DFT results

Crystal  Symmetry  Case  Method  Remark  Maximum zone-center phonon frequency (no LO-TO splitting) [1/cm]
trigonal MgTe (magnesium telluride)  P-3m1  -  rev-vdW-DF2  without LO-TO splitting  250
chalcopyrite CdSiAs2  -  -  DFT-r2SCAN  without LO-TO splitting  386
rhombohedral Zn2Ga3AlO8 (zinc gallium aluminum oxide)  R-3m  under biaxial strain of -3% in the (0001) plane  DFT-PBEsol  without LO-TO splitting  739
rhombohedral NaBO2  R-3c  -  DFT-r2SCAN  without LO-TO splitting  1582
Li3Ga  Fm-3m  -  DFT (LDA)  without LO-TO splitting  399
tetragonal Cd2Zn3S4Se  I-4m2  -  MACE-MPA-0+D3(BJ) (machine-learned potential)  without LO-TO splitting  310
trigonal Mg2LaS3 (magnesium lanthanum sulfide)  P-3m1  -  DFT-r2SCAN  without LO-TO splitting  365
tetragonal HfPt2In intermetallic  P4/mmm  -  DFT-HSE06  without LO-TO splitting  163